{"formula": "vanadium aluminum carbide MAX phase", "xc": "r2SCAN+D3", "remark": "the same as without the splitting, since it is a metal in r²SCAN+D3", "highest vibrational frequency at Γ including longitudinal-transverse optical splitting [cm-1]": 711}
{"formula": "zincochromite (zinc chromite)", "xc": "GGA-PBEsol", "highest vibrational frequency at Γ including longitudinal-transverse optical splitting [cm-1]": 668}